Crystal  Symmetry  Functional  Result
PbSiOSe2  P212121  r2SCAN  cell volume V 501.9 Å³; number of atoms in the cell 20
GaAl2P3  P3m1  PBEsol+D3(BJ)  cell volume V 120.5 Å³; number of atoms in the cell 6
NaTiVO5  Pmn21  r2SCAN+rVV10  cell volume V (16 atoms) 192.0 Å³; volume per atom 12.00 Å³
InTa2Se4  Imm2  r2SCAN+rVV10  cell volume V 341.0 Å³; number of atoms in the cell 14; volume per atom 24.36 Å³
chalcopyrite CuAlS2  I-42d  PBEsol  cell volume V 288.8 Å³; number of atoms in the cell 16
chalcopyrite AgInSe2  I-42d  PBEsol  cell volume V (16 atoms) 436.2 Å³
TlCrO3  Pnma  r2SCAN+U  cell volume V (20 atoms) 221.8 Å³
PdNiGeSi  P21  PET-OMat-S (machine-learned potential)  cell volume V (Z = 2) 116.2 Å³
TbMn2Si2  I4/mmm  PBE  cell volume V 157.6 Å³; number of formula units Z 2
TiMo5Al2  P-4m2  HSE06  cell volume V 120.3 Å³; number of atoms in the cell 8
MnFe3  P4/mmm  r2SCAN  cell volume V (8 atoms) 97.20 Å³; volume per atom 12.15 Å³
TlMgSbBr6  P312  r2SCAN  cell volume V (9 atoms) 316.0 Å³
Al2GaP2As  P3m1  CHGNet 0.3.0+D3(BJ) (machine-learned potential)  cell volume V (Z = 1) 125.6 Å³
anatase TiO2  -  SevenNet-l3i5 (machine-learned potential)  cell volume V (12 atoms) 140.8 Å³; volume per atom 11.73 Å³
NaCd3O4  Cmmm  r2SCAN  cell volume V 203.5 Å³; number of formula units Z 2; volume per atom 12.72 Å³
SnS2O6  P-3m1  SevenNet-l3i5+D3(BJ) (machine-learned potential)  cell volume V (Z = 1) 132.7 Å³